First-principles data

We ran r2SCAN on MgHfPt₄Zn₂ (P4/mmm) and found that its energy above hull is 25 meV/atom, its cohesive energy is 5.08 eV/atom, its states at Fermi level is 0.28 per eV per atom, its unenhanced Sommerfeld coefficient is 5.20 mJ/(mol K²), its density is 14.86 g/cm³ and its formation energy with spin-orbit coupling is -0.830 eV/atom.

We ran r2SCAN on SrPd₄Ge (C2/m) and found that its energy above hull is 84 meV/atom, its cohesive energy is 4.21 eV/atom, its states at Fermi level is 0.51 per eV per atom, its unenhanced Sommerfeld coefficient is 7.26 mJ/(mol K²) and its density is 8.53 g/cm³.

We ran r2SCAN on Ni3Pt2Al4 (C2/m) and found that its energy above hull is 69 meV/atom, its cohesive energy is 5.16 eV/atom, its states at Fermi level is 0.30 per eV per atom, its unenhanced Sommerfeld coefficient is 6.39 mJ/(mol K²), its density is 9.68 g/cm³ and its formation energy with spin-orbit coupling is -0.739 eV/atom.

When SnNbSe₂ (P-6m2) is calculated with r2SCAN, the energy above hull is 24 meV/atom, the cohesive energy is 4.44 eV/atom, the states at Fermi level is 0.31 per eV per atom, the unenhanced Sommerfeld coefficient is 2.96 mJ/(mol K²), the density is 6.46 g/cm³ and the formation energy with spin-orbit coupling is -0.752 eV/atom.

When SrMg₁₁Al (C2/m) is calculated with r2SCAN, the energy above hull is 10 meV/atom, the cohesive energy is 1.91 eV/atom, the states at Fermi level is 0.40 per eV per atom, the unenhanced Sommerfeld coefficient is 12.1 mJ/(mol K²) and the density is 2.03 g/cm³.

When HfCuAl₂ (P4/mmm) is calculated with r2SCAN, the energy above hull is 62 meV/atom, the cohesive energy is 4.75 eV/atom, the states at Fermi level is 0.32 per eV per atom, the unenhanced Sommerfeld coefficient is 3.04 mJ/(mol K²), the density is 7.76 g/cm³ and the formation energy with spin-orbit coupling is -0.388 eV/atom.

We ran r2SCAN on Ti₂V₂Mo₅ (P1) and found that its energy above hull is 35 meV/atom, its cohesive energy is 5.31 eV/atom, its states at Fermi level is 0.89 per eV per atom, its unenhanced Sommerfeld coefficient is 18.81 mJ/(mol K²) and its density is 8.24 g/cm³.

When MgPd₂Te (P4/mmm) is calculated with r2SCAN, the energy above hull is 148 meV/atom, the cohesive energy is 3.54 eV/atom, the states at Fermi level is 0.30 per eV per atom, the unenhanced Sommerfeld coefficient is 2.88 mJ/(mol K²), the density is 8.59 g/cm³ and the formation energy with spin-orbit coupling is -0.483 eV/atom.

When K₂Cr₃S₆ (C2/m) is calculated with r2SCAN, the energy above hull is 18 meV/atom, the cohesive energy is 3.88 eV/atom, the states at Fermi level is 0.43 per eV per atom, the unenhanced Sommerfeld coefficient is 11.1 mJ/(mol K²) and the density is 2.99 g/cm³.

When YRuSn (P4/nmm) is calculated with r2SCAN, the energy above hull is 0.0 meV/atom, the cohesive energy is 5.18 eV/atom, the states at Fermi level is 0.65 per eV per atom, the unenhanced Sommerfeld coefficient is 4.56 mJ/(mol K²), the density is 7.50 g/cm³ and the formation energy with spin-orbit coupling is -0.623 eV/atom.

We ran r2SCAN on BaIrAgGe (P4/nmm) and found that its energy above hull is 63 meV/atom, its cohesive energy is 4.46 eV/atom, its states at Fermi level is 0.42 per eV per atom, its unenhanced Sommerfeld coefficient is 3.96 mJ/(mol K²), its density is 8.51 g/cm³ and its formation energy with spin-orbit coupling is -0.471 eV/atom.

We ran r2SCAN+rVV10 on Cs₂Pu₃Se₆ (C2/m) and found that its energy above hull is 14 meV/atom, its cohesive energy is 4.40 eV/atom, its states at Fermi level is 0.69 per eV per atom, its unenhanced Sommerfeld coefficient is 18.0 mJ/(mol K²), its density is 6.21 g/cm³ and its formation energy with spin-orbit coupling is -1.767 eV/atom.

We ran r2SCAN on CaNb₂Ru₃ (P4/mmm) and found that its energy above hull is 9 meV/atom, its cohesive energy is 5.88 eV/atom, its states at Fermi level is 0.32 per eV per atom, its unenhanced Sommerfeld coefficient is 4.56 mJ/(mol K²) and its density is 8.49 g/cm³.

We ran r2SCAN on V₃Rh₂Pt₃ (Immm) and found that its energy above hull is 34 meV/atom, its cohesive energy is 5.79 eV/atom, its states at Fermi level is 0.65 per eV per atom, its unenhanced Sommerfeld coefficient is 12.16 mJ/(mol K²), its density is 13.82 g/cm³ and its formation energy with spin-orbit coupling is -0.539 eV/atom.

We ran r2SCAN on EuZn₂Sn₂ (P2₁/m) and found that its energy above hull is 11 meV/atom, its cohesive energy is 2.73 eV/atom, its states at Fermi level is 0.19 per eV per atom, its unenhanced Sommerfeld coefficient is 2.30 mJ/(mol K²), its density is 7.33 g/cm³ and its formation energy with spin-orbit coupling is -0.399 eV/atom.

We ran r2SCAN on NbRu₃ (P6₃/mmc) and found that its energy above hull is 56 meV/atom, its cohesive energy is 6.47 eV/atom, its states at Fermi level is 1.39 per eV per atom, its unenhanced Sommerfeld coefficient is 13.12 mJ/(mol K²) and its density is 11.32 g/cm³.

When Hf₂Ru₃Sn (P4/mmm) is calculated with r2SCAN, the energy above hull is 92 meV/atom, the cohesive energy is 6.46 eV/atom, the states at Fermi level is 0.23 per eV per atom, the unenhanced Sommerfeld coefficient is 3.24 mJ/(mol K²), the density is 12.91 g/cm³ and the formation energy with spin-orbit coupling is -0.657 eV/atom.

We ran r2SCAN on gamma-Co₂Zn₁₁ and found that its energy above hull is 0.0 meV/atom, its cohesive energy is 2.04 eV/atom, its states at Fermi level is 0.26 per eV per atom, its unenhanced Sommerfeld coefficient is 7.9 mJ/(mol K²) and its density is 8.06 g/cm³.

We ran r2SCAN on Ti₄TaPd₃ (Pmmm) and found that its energy above hull is 55 meV/atom, its cohesive energy is 5.27 eV/atom, its states at Fermi level is 0.93 per eV per atom, its unenhanced Sommerfeld coefficient is 17.52 mJ/(mol K²), its density is 8.96 g/cm³ and its formation energy with spin-orbit coupling is -0.395 eV/atom.

We ran r2SCAN on Ca4Pt3 (R-3m) and found that its energy above hull is 27 meV/atom, its cohesive energy is 4.53 eV/atom, its states at Fermi level is 0.35 per eV per atom, its unenhanced Sommerfeld coefficient is 5.81 mJ/(mol K²), its density is 7.44 g/cm³ and its formation energy with spin-orbit coupling is -0.848 eV/atom.

We ran r2SCAN on CrPt₂Zn (I4/mmm) and found that its energy above hull is 32 meV/atom, its cohesive energy is 4.60 eV/atom, its states at Fermi level is 0.54 per eV per atom, its unenhanced Sommerfeld coefficient is 5.08 mJ/(mol K²), its density is 14.7 g/cm³ and its formation energy with spin-orbit coupling is -0.501 eV/atom.

We ran r2SCAN on NiPdTe₃ (Pm) and found that its energy above hull is 91 meV/atom, its cohesive energy is 3.31 eV/atom, its states at Fermi level is 0.48 per eV per atom, its unenhanced Sommerfeld coefficient is 5.60 mJ/(mol K²), its density is 7.69 g/cm³ and its formation energy with spin-orbit coupling is -0.192 eV/atom.

When ordered V₃In₀.₅Ga₀.₅ (Pm-3) is calculated with r2SCAN, the energy above hull is 65 meV/atom, the cohesive energy is 4.26 eV/atom, the states at Fermi level is 0.66 per eV per atom, the unenhanced Sommerfeld coefficient is 6.20 mJ/(mol K²) and the density is 6.79 g/cm³.

We ran r2SCAN on Mn₂Pd₈Pt (C2/m) and found that its energy above hull is 35 meV/atom, its cohesive energy is 4.35 eV/atom, its states at Fermi level is 0.94 per eV per atom, its unenhanced Sommerfeld coefficient is 24.3 mJ/(mol K²), its density is 11.72 g/cm³ and its formation energy with spin-orbit coupling is -0.263 eV/atom.

We ran r2SCAN on Y3Ga4Al4 (Immm) and found that its energy above hull is 85 meV/atom, its cohesive energy is 3.97 eV/atom, its states at Fermi level is 0.38 per eV per atom, its unenhanced Sommerfeld coefficient is 9.8 mJ/(mol K²) and its density is 4.97 g/cm³.

We ran r2SCAN on Pd₆CuAg₂ (Fmmm) and found that its energy above hull is 30 meV/atom, its cohesive energy is 3.84 eV/atom, its states at Fermi level is 0.76 per eV per atom, its unenhanced Sommerfeld coefficient is 16.11 mJ/(mol K²) and its density is 11.25 g/cm³.

We ran r2SCAN on IrCuZn (P3m1) and found that its energy above hull is 104 meV/atom, its cohesive energy is 4.22 eV/atom, its states at Fermi level is 0.57 per eV per atom, its unenhanced Sommerfeld coefficient is 4.02 mJ/(mol K²), its density is 13.46 g/cm³ and its formation energy with spin-orbit coupling is -0.064 eV/atom.

When Zr₂Au₆Al (C2/m) is calculated with r2SCAN, the energy above hull is 35 meV/atom, the cohesive energy is 4.47 eV/atom, the states at Fermi level is 0.27 per eV per atom, the unenhanced Sommerfeld coefficient is 5.67 mJ/(mol K²), the density is 14.14 g/cm³ and the formation energy with spin-orbit coupling is -0.547 eV/atom.

We ran r2SCAN on Ba2RhPdZn6 (Fm-3m) and found that its energy above hull is 38 meV/atom, its cohesive energy is 2.62 eV/atom, its states at Fermi level is 0.31 per eV per atom, its unenhanced Sommerfeld coefficient is 7.4 mJ/(mol K²) and its density is 6.28 g/cm³.

When Ta₂NbMo (Fm-3m) is calculated with r2SCAN, the energy above hull is 39 meV/atom, the cohesive energy is 7.07 eV/atom, the states at Fermi level is 1.06 per eV per atom, the unenhanced Sommerfeld coefficient is 9.96 mJ/(mol K²), the density is 13.24 g/cm³ and the formation energy with spin-orbit coupling is -0.083 eV/atom.

We ran r2SCAN on Y₃RuPt₂ (P4/mmm) and found that its energy above hull is 30 meV/atom, its cohesive energy is 5.99 eV/atom, its states at Fermi level is 0.41 per eV per atom, its unenhanced Sommerfeld coefficient is 5.76 mJ/(mol K²), its density is 10.21 g/cm³ and its formation energy with spin-orbit coupling is -0.960 eV/atom.

When ScZr₂N₂ (Immm) is calculated with r2SCAN, the energy above hull is 107 meV/atom, the cohesive energy is 6.60 eV/atom, the states at Fermi level is 0.57 per eV per atom, the unenhanced Sommerfeld coefficient is 6.75 mJ/(mol K²) and the density is 5.84 g/cm³.